DFT results

r²SCAN predicts that CuAu-ordered Ga₀.₅Al₀.₅As (space group P4̄m2) has an energy per atom referenced to the R3m structure of 1.40 meV atom⁻¹.
PET-OMat-S (machine-learned potential) gives ordered Ga₀.₅Al₀.₅P (space group I4̄2d) an energy per atom referenced to the R3m structure of 0.23 meV atom⁻¹.